We ran PBE on diamond cubic silicon (remark: doubtful) and found that its direction-averaged CLTE at 300 K is 3.035 10⁻⁶/K. In experiments on it, the linear thermal expansion coefficient is 2.5 10⁻⁶/K (fcc, 293 K).
We ran PBEsol on β-mercury sulfide (remark: doubtful) and found that its direction-averaged CLTE at 300 K is 2.818 10⁻⁶/K and its Gruneisen gamma at 300 K is 0.334. When it is measured, the linear thermal expansion coefficient is 7.7 10⁻⁶/K (zincblende, 300 K).
When In4P3Bi (space group I-42m) is calculated with PBEsol (remark: doubtful: differences from other cells or methods may come from unequal k-meshes, smearings or other settings), the direction-averaged CLTE at 300 K is 4.324 10⁻⁶/K and the Gruneisen gamma at 300 K is 0.529.
We ran PBEsol on B1 rubidium bromide (P = 3 GPa) (remark: doubtful) and found that its direction-averaged CLTE at 300 K is 17.63 10⁻⁶/K and its Gruneisen gamma at 300 K is 1.270. Measurements on RbBr (NaCl structure, Fm-3m) at ambient pressure find a linear thermal expansion coefficient of 36.9 10⁻⁶/K (300 K, X-ray) and a Grüneisen parameter of 1.46 (high-temperature limit).
When α-quartz silica (space group #154) is calculated with PBEsol (remark: doubtful), the direction-averaged CLTE at 300 K is 12.69 10⁻⁶/K and the α_c at 300 K is 9.479 10⁻⁶/K. In the lab, SiO2 (P3221) shows a linear thermal expansion coefficient of 14 10⁻⁶/K (quartz, 293 to 473 K) and a linear thermal expansion coefficient of 14 10⁻⁶/K (low quartz, along c, 273 to 833 K).
When MgCN2 (space group R-3m) is calculated with PBEsol (remark: doubtful: the k-mesh, or the interpolation on it, may be too coarse), the direction-averaged CLTE at 300 K is 10.72 10⁻⁶/K, the CTE perpendicular to c at 300 K is 14.63 10⁻⁶/K, the α_c at 300 K is 2.908 10⁻⁶/K and the Gruneisen gamma at 300 K is 1.217.